At the r²SCAN+rVV10 level, SnMoO<sub>4</sub> (No. 198) shows an atomic volume of 16 Å^3/atom.
According to GGA-PBE, TiNi<sub>2</sub>Be (No. 225) has an atomic volume of 11 Å^3/atom.